Simulation summary

We ran r2SCAN with HSE06's shift on a-BAlOx (B:Al = 65:35) (remark: a learned potential made the glass) and found that its calculated Tauc band gap is 6.995 eV and its index of refraction at 633 nm is 1.518.
We ran r2SCAN with HSE06's shift on amorphous Sb44S56 (remark: a learned potential made the glass; this method failed a lab check: Tauc gap, between like materials) and found that its calculated Tauc band gap is 1.562 eV.
We ran r2SCAN with HSE06's shift on amorphous Ti55Ge45 oxide (remark: a learned potential made the glass) and found that its calculated Tauc band gap is 4.247 eV and its index of refraction at 633 nm is 2.064.
We ran r2SCAN with HSE06's shift on a-Ag–Ga–Se (14 at.% Ag, 6 at.% Ga and 80 at.% Se) (remark: a learned potential made the glass; this method failed a lab check: Tauc gap, between like materials) and found that its calculated Tauc band gap is 0.914 eV.
We ran r2SCAN with HSE06's shift on a-Si-Al-B-O-N (cation ratio Si:Al:B = 64:29:7, N/(N+O) = 0.59) (remark: a learned potential made the glass) and found that its calculated Tauc band gap is 4.925 eV and its index of refraction at 633 nm is 1.842.
We ran r2SCAN with HSE06's shift on a-NbPbOx (Nb:Pb = 83:17) (remark: a learned potential made the glass) and found that its calculated Tauc band gap is 4.07 eV.
We ran r2SCAN with HSE06's shift on amorphous Si62B32Sr6 oxide (remark: a learned potential made the glass) and found that its calculated Tauc band gap is 7.466 eV and its index of refraction at 633 nm is 1.485.
We ran r2SCAN with HSE06's shift on amorphous Al51La36Zn13 oxide (remark: a learned potential made the glass) and found that its calculated Tauc band gap is 5.345 eV and its index of refraction at 633 nm is 1.855.
When a-Hf-Al-O-N (cation ratio Hf:Al = 64:36, N/(N+O) = 0.48) is calculated with r2SCAN with HSE06's shift (remark: a learned potential made the glass), the calculated Tauc band gap is 3.630 eV and the index of refraction at 633 nm is 2.295.
When a-Sb–Te–Se (46 at.% Sb, 39 at.% Te and 15 at.% Se) is calculated with r2SCAN with HSE06's shift (remark: a learned potential made the glass; this method failed a lab check: Tauc gap, between like materials), the calculated Tauc band gap is 0.675 eV.
When a-Ag–Ge–As–Se (21 at.% Ag, 9 at.% Ge, 23 at.% As and 47 at.% Se) is calculated with r2SCAN with HSE06's shift (remark: a learned potential made the glass; this method failed a lab check: Tauc gap, between like materials), the calculated Tauc band gap is 0.949 eV.
We ran r2SCAN with HSE06's shift on a-Hf-La-Si-O-N (cation ratio Hf:La:Si = 62:22:16, N/(N+O) = 0.19) (remark: a learned potential made the glass) and found that its calculated Tauc band gap is 3.986 eV and its index of refraction at 633 nm is 2.128.